First-principles data

We ran r2SCAN+rVV10 with HSE06 band edges on the Co (0001)/BaO-ended cubic perovskite-structured BaTiO$_3$ (001) interface (remark: the interface didn't stay intact) and found that its n-type barrier height is 1.44 eV. When KAg2SnF8 (P2/m) is calculated with r2SCAN, the main component V$_{zz}$ of the EFG tensor at K is 2.09 ×10²¹ V/m², the EFG asymmetry (K) is 0.80, the magnitude of e²qQ/h at the K site is 3.04 MHz, the highest K NQR frequency is 1.68 MHz, the main component V$_{zz}$ of the EFG tensor at Ag is 8.65 ×10²¹ V/m² and the EFG asymmetry (Ag) is 0.72.